Computed values

Task: estimate the r2SCAN result for Li2ScNpF8 (space group C2).
Answer: saturation magnetization 0.33 T

Task: estimate the r2SCAN result for HfMnNiAl5 (space group I4mm).
Answer: saturation magnetization 0.31 T and DOS spin polarization at EF -62 %

Q: What does r2SCAN give for TlGdBeF6 (space group P2_1/m)?
A: The saturation magnetization is 0.64 T.

Task: estimate the r2SCAN result for SrAlF6 (space group Fm-3m).
Answer: saturation magnetization 0.078 T and DOS spin polarization at EF -100 %

Q: What does r2SCAN give for Ti3FeIr2GaAl2 (space group Amm2)?
A: The saturation magnetization is 0.16 T and the DOS spin polarization at EF is -6 %.

Task: estimate the r2SCAN result for FeCoIrAl (space group F-43m).
Answer: saturation magnetization 1.15 T and DOS spin polarization at EF 100 %

Q: What does r2SCAN+rVV10 give for C18H32CuN2O8P2 (space group P-1)?
A: The saturation magnetization is 0.021 T.

Task: estimate the r2SCAN result for CaCo4B4 (space group P4_2/n).
Answer: saturation magnetization 0.12 T and DOS spin polarization at EF -12 %

Task: estimate the r2SCAN result for Co3Ni (space group Pmm2).
Answer: saturation magnetization 1.66 T and DOS spin polarization at EF -68 %

Q: What does r2SCAN give for TaMnFeAl (space group F-43m)?
A: The saturation magnetization is 1.00 T and the DOS spin polarization at EF is 17 %.

Task: estimate the r2SCAN result for Fe7Rh (space group Im-3m).
Answer: saturation magnetization 2.40 T and DOS spin polarization at EF -69 %

Task: estimate the r2SCAN result for Y12MgFe6 (space group Im-3).
Answer: saturation magnetization 0.20 T and DOS spin polarization at EF 6 %

Q: What does r2SCAN give for Rb5Hg3F12 (space group P-62m)?
A: The saturation magnetization is 0.030 T and the DOS spin polarization at EF is -100 %.

Task: estimate the r2SCAN result for LaAl4Am3O12 (space group C2).
Answer: saturation magnetization 0.33 T

Task: estimate the r2SCAN+rVV10 result for CoMnS2 (space group P-4m2).
Answer: saturation magnetization 0.31 T and DOS spin polarization at EF 100 %

Q: What does r2SCAN give for Eu2Mg(BO3)2 (space group C2/m)?
A: The saturation magnetization is 1.32 T.

Q: What does r2SCAN give for GdNiBC (space group P4/nmm)?
A: The saturation magnetization is 1.67 T and the DOS spin polarization at EF is 30 %.

Task: estimate the r2SCAN+rVV10 result for Rb3Ac3PaSe8 (space group R-3m).
Answer: saturation magnetization 0.021 T

Q: What does r2SCAN give for CrAu14Al (space group Amm2)?
A: The saturation magnetization is 0.19 T and the DOS spin polarization at EF is 1 %.

Q: What does r2SCAN give for Mo6Fe3NiN2 (space group P2_1)?
A: The saturation magnetization is 0.62 T and the DOS spin polarization at EF is -39 %.

Task: estimate the r2SCAN+rVV10 result for Rb3UNp3S8 (space group R-3m).
Answer: saturation magnetization 0.36 T

Q: What does r2SCAN give for NiAuSe4 (space group P2/m)?
A: The saturation magnetization is 0.091 T and the DOS spin polarization at EF is 79 %.

Q: What does r2SCAN+rVV10 give for C12H8Cl2N4Ni (space group P2_1/c)?
A: The saturation magnetization is 0.074 T.

Task: estimate the r2SCAN result for SrSc5Al3 (space group P6_3/mcm).
Answer: saturation magnetization 0.082 T and DOS spin polarization at EF 51 %